[MACE-MPA-0 (machine-learned potential)] monoclinic Co₃Pt₂ (#12): cell volume = 130.8 Å³, number of formula units Z = 2
[r2SCAN] LiAu2F6 (P321): cell volume = 128.4 Å³, number of formula units Z = 1
[PET-MAD-S 1.6 (machine-learned potential)] triclinic Ta₅MoC₅ (#1): cell volume = 130.1 Å³, number of formula units Z = 1
[PET-MAD-S 1.6 (machine-learned potential)] triclinic Ge₂S₃Se (#1): cell volume = 151.5 Å³, number of formula units Z = 1